Simulation summary

SrMnPtO6 (P312), at 300 K | r2SCAN | heat-carrier mean free path (median) 23 nm | median speed of heat-carrying phonons 2.5 km/s | median relaxation time τ of the heat carriers 9.6 ps
CoFeTa4O12 (No. 65), temp. 600 K | r²SCAN+U | heat-carrier mean free path (median) 7.6 nm | median speed of heat-carrying phonons 2.7 km/s | median relaxation time τ of the heat carriers 2.5 ps
SrNi3(CO3)4 (No. 155), temp. 300 K | r²SCAN+U | heat-carrier mean free path (median) 7.6 nm | median speed of heat-carrying phonons 2.6 km/s | median relaxation time τ of the heat carriers 2.8 ps
Ho2ZnS4 (No. 62), temp. 300 K | r2SCAN | heat-carrier mean free path (median) 120 nm | median speed of heat-carrying phonons 2.1 km/s | median relaxation time τ of the heat carriers 52 ps
ZnMnAl4Se8 (No. 81), temp. 300 K | r²SCAN+rVV10 | heat-carrier mean free path (median) 100 nm | median speed of heat-carrying phonons 2.3 km/s | median relaxation time τ of the heat carriers 39 ps
YWN3 (No. 40), temp. 300 K | r2SCAN | heat-carrier mean free path (median) 40 nm | median speed of heat-carrying phonons 3.0 km/s | median relaxation time τ of the heat carriers 12 ps
AlB2-type HfB2 (No. 191), temp. 600 K | r2SCAN | heat-carrier mean free path (median) 73 nm | median speed of heat-carrying phonons 3.6 km/s | median relaxation time τ of the heat carriers 24 ps
CuAl5Se8 (F-43m), at 300 K | r2SCAN | heat-carrier mean free path (median) 76 nm | median speed of heat-carrying phonons 2.9 km/s | median relaxation time τ of the heat carriers 23 ps